First-principles data

## Rb2SnSi3O9 (P63/m), at 600 K
DFT (r2SCAN) results
phonon frequency at which cumulative κ_lat reaches 50% of the total: 54 cm⁻¹
phonon frequency at which cumulative κ_lat reaches 90% of the total: 370 cm⁻¹

## Cs2NiBrCl5 (I4mm), +2.4% biaxial strain in the (001) plane, other dimensions held
MS0 results
remark: doubtful
me*: 1.45 m_0